First-principles data

## Li2PdH4 [Cmce]
r²SCAN results
pressure dependence of the mean index of refraction d⟨n⟩/dP: 62.85 10⁻³ per GPa
highest AO figure of merit for longitudinal acoustic waves: 262.57 10⁻¹⁵ s³/kg
Brillouin figure (n⁷p²/ρv)_max: 7432.3 10⁻⁹ m² s/kg

## Ag1 Br1 F4 [I4/mcm]
r2SCAN+rVV10 results
pressure dependence of the mean index of refraction d⟨n⟩/dP: 20.30 10⁻³ per GPa
max. stress optical coefficient (SOC): 62.7 per TPa
highest AO figure of merit for longitudinal acoustic waves: 40.95 10⁻¹⁵ s³/kg
Brillouin figure (n⁷p²/ρv)_max: 1003.1 10⁻⁹ m² s/kg

## K1 O2 Tl1 [R-3m]
r²SCAN results
pressure dependence of the mean index of refraction d⟨n⟩/dP: -5.03 10⁻³ per GPa
max. stress optical coefficient (SOC): 28.55 per TPa
highest AO figure of merit for longitudinal acoustic waves: 19 10⁻¹⁵ s³/kg

## antifluorite sodium selenide
r²SCAN results
pressure dependence of the mean index of refraction d⟨n⟩/dP: 0.55 10⁻³ per GPa
max. stress optical coefficient (SOC): 8.04 per TPa
highest AO figure of merit for longitudinal acoustic waves: 0.50 10⁻¹⁵ s³/kg

## Ga5 O12 Pr3 [Ia-3d]
r²SCAN results
pressure dependence of the mean index of refraction d⟨n⟩/dP: -0.89 10⁻³ per GPa
max. stress optical coefficient (SOC): 3.35 per TPa
highest AO figure of merit for longitudinal acoustic waves: 0.55 10⁻¹⁵ s³/kg
Brillouin figure (n⁷p²/ρv)_max: 2.0 10⁻⁹ m² s/kg

## rubidium peroxide (Rb2O2) [Immm]
r2SCAN+rVV10 results
pressure dependence of the mean index of refraction d⟨n⟩/dP: 10.40 10⁻³ per GPa
max. stress optical coefficient (SOC): 9.5 per TPa
highest AO figure of merit for longitudinal acoustic waves: 5.57 10⁻¹⁵ s³/kg
Brillouin figure (n⁷p²/ρv)_max: 99.4 10⁻⁹ m² s/kg